Simulation summary

Task: estimate the r2SCAN meta-GGA result for GaPO₃Se (space group P1).
Answer: electron Frohlich coupling 1.49, electron polaron binding 91 meV, electron polaron mass 0.62 m_e, hole Frohlich coupling 4.44, hole polaron binding 284 meV and hole polaron mass 15 m_e